We ran r2SCAN+rVV10 on rhombohedral PdO₂ [R3̄m, no. 166] (at a temperature of 600 K) and found that its median velocity of phonons carrying heat along the best-conducting direction is 4.1 km s⁻¹ and its median phonon lifetime (heat-carrying modes, κ_max direction) is 15 ps.

We ran r2SCAN+DMFT at 600 K with a fixed double counting, paramagnetic on tetragonal MnPd₄H [P4/mmm, no. 123] and found that its paramagnetic DMFT band gap is 0.0 eV, its maximum root-mean-square z component of the instantaneous local moment in DMFT is 4.41 μ_B and its largest screened local moment along one axis from paramagnetic DMFT is 4.35 μ_B.